Q: What does DFT (r2SCAN) give for tetragonal Ca-Mg-Ag-Sn compound Ca2MgAg3Sn4 (P-4m2, no. 115)?
A: The average interband ε₂ between 800 and 2500 nm is 23.

Q: What does r2SCAN+rVV10 give for trigonal AgAsSe2 (P3m1, no. 156)?
A: The electron effective mass is 0.17 mₑ.